Computed values

r2SCAN+rVV10 shifted to the HSE06 gap gives rhombohedral ordered Cs0.8Rb0.2H in R-3m, No. 166 a refractive index n (λ → ∞) of 1.69, an ε∞ of 2.86, an index of refraction at 589 nm of 1.75, a long-wavelength refractive-index anisotropy of 0.002, a birefringence value (Δn) at λ = 589 nm of 0.002 and an Abbe number Vd of 14.
r2SCAN+rVV10 predicts that the calcium oxide (100) [Fm-3m]/barium orthoplumbate (001) [I4/mmm] interface has a work of separation W_sep of 0.638 J m⁻², a shortest interatomic distance across the interface of 2.43 Å and a potential step due to the interface dipole of 0.548 eV.
r2SCAN+rVV10 predicts that orthorhombic CaY2Se4 in Imma, No. 74 (at 600 K) has a median mean free path of heat-carrying phonons of 18 nm, a median group velocity of heat-carrying phonons of 2.2 km/s and a κ-weighted median phonon relaxation time of 8.2 ps.
DFT (r2SCAN) predicts that trigonal AuAg in P-3m1, No. 164 has a phonon contribution to the basal-plane electrical resistivity at 300 K of 2.736 uOhm cm, an e-ph resistivity at 300 K (I ∥ c) of 4.395 uOhm cm, an electron-phonon coupling strength λ of 0.211 and an electronic mean free path ℓ at 300 K of 29.85 nm.
DFT (r2SCAN) predicts that Ca interstitial migration in gallium(III) phosphide (charge state +2) has an activation energy for 3D migration of 1.56 eV.
r2SCAN+rVV10 gives monoclinic CsKNpS3 in C2/c, No. 15 a valence-band hole effective mass at an angle of 5° to c of 2.4 m_0, an effective hole mass parallel to b of 12 m_0 and a hole effective mass at 5 degrees from the direction perpendicular to the bc plane of 14 m_0.
evGW0@PBEsol gives monoclinic Mg3SnSi2O8 in C2/m, No. 12 (+2% biaxial strain in the (100) plane) a calculated band gap Eg of 4.06 eV.
DFT (PBEsol) predicts that Au3In2 in P-3m1 (+0.8% biaxial strain in the (10-10) plane) has a volume of 20.7 A^3/atom.
DFT (r2SCAN) gives AuBe2 in P63/mmc a charge-current spin polarization Pj (majority spin positive) of 0.00 %, a minimum directional plasma frequency of 3.42 eV, a plasma frequency maximized over polarization directions of 3.71 eV, a resistivity × mean free path (ρλ) of 25.1 10⁻¹⁶ Ω m², a product of bulk resistivity and mean free path along the most favourable axis of 22.2 10⁻¹⁶ Ω m² and a resistivity times electron mean free path along the axis where the product is largest of 26.8 10⁻¹⁶ Ω m².
DFT (r2SCAN) gives hexagonal Zr6MnSe2 in P-62m, No. 189 an interband imaginary permittivity ε″ at 0.5 eV of 73, an interband imaginary permittivity ε″ at 0.75 eV of 58, an interband imaginary permittivity ε″ at 1 eV of 38, an interband imaginary permittivity ε″ at 1.25 eV of 37, an interband imaginary permittivity ε″ at 1.5 eV of 33 and an interband imaginary permittivity ε″ at 2 eV of 25.
DFT (r2SCAN) predicts that cubic iron diselenide(1 1 0) surface (outermost layer a half layer of Se, subsurface FeSe and Se) has a surface relaxation Δz of the outer Se atoms (relative to the slab center, outward positive) of -0.10 Å.
DFT (r2SCAN) predicts that trigonal MgZn2P2 in P-3m1, No. 164 has a frequency of the strongest IR mode of 254 cm⁻¹, an IR intensity of the most intense mode of 1734 km/mol, a summed IR intensity ΣI_IR of 3360 km/mol and a highest LO frequency of the IR-active modes of 344 cm⁻¹.
r2SCAN + SOC predicts that tetragonal Co2FeGe in P4/mmm, No. 123 has an orbital moment per Co atom (M ∥ c) of 0.037 μB and an orbital contribution to the Co magnetic moment with spins oriented along the a axis of 0.041 μB.
DFT (r2SCAN) gives LiTa4B5 in Cmcm a magnetic moment per atom of 0.00 μ_B/atom.
In the lab, Ge (Fd-3m) shows a cohesive energy of 3.85 eV per atom (experimental) and a density of 5.32 g/cm³ (fcc, 293 K). DFT (r2SCAN) predicts that diamond-cubic Ge in Fd-3m has a formation energy relative to the convex hull of 0.0 meV atom⁻¹, a cohesive energy per atom of 3.88 eV atom⁻¹ and a mass density of 5.29 g/cm³.
DFT (r2SCAN) gives a neutral vacant Sr site in tetragonal SrCa2LaPt in P4/mmm, No. 123 (Sr-rich) an unrelaxed defect formation energy of 1.03 eV.
DFT (r2SCAN) gives LaYPt4In2 in P-6m2 an orbital-resolved DOS at EF for La 5d (eV⁻¹ per La atom) of 0.57, an orbital-resolved DOS at EF for La 4f (eV⁻¹ per La atom) of 0.063, an orbital-resolved DOS at EF for Y 4d (eV⁻¹ per Y atom) of 0.49, an orbital-resolved DOS at EF for Pt 5d (eV⁻¹ per Pt atom) of 0.19, an orbital-resolved DOS at EF for In 5s (eV⁻¹ per In atom) of 0.061 and an orbital-resolved DOS at EF for In 5p (eV⁻¹ per In atom) of 0.62.
r2SCAN+rVV10 predicts that CuZn(110) on a ditantalum silicide (101) substrate has a work of separation W_sep of 3.77 J m⁻², a work of adhesion (capped at twice the metal surface energy) of 3.23 J m⁻², a Young contact angle θY of 0 deg and an equilibrium interface separation deq of 1.81 Å.
r2SCAN+U predicts that Ba2CeYO5 in Cmc21 has a formation energy relative to the convex hull of 96 meV atom⁻¹ and a mass density of 6.05 g/cm³.
DFT (r2SCAN) gives B2 YbZn(1 1 1) surface in Pm-3m, No. 221 (outermost layer a half layer of Zn, subsurface Yb) an electron work function of 2.96 eV.
DFT (r2SCAN) gives AmGeO in R-3m a valence-band separation Ev1 − Ev2 within the VBM spin channel of 0.00 eV.
r2SCAN with HSE06 band edges predicts that a F dopant on an O site in monoclinic tristrontium tungstate in P21/c, No. 14 (site 4e at 0.27 0.74 0.44) (remark: further charges may be stable) has a photoluminescence linewidth at 300 K for recombination of a valence-band hole with the defect in charge state 0 of 0.69 eV.
DFT (r2SCAN) predicts that tetragonal Pd12Zn3In in P4/mmm, No. 123 has a density of states at the Fermi energy of 0.95 per eV per atom.
DFT (r2SCAN) gives orthorhombic BaLaAg10 in Pmmm, No. 47 a bulk elastic modulus of 71 GPa.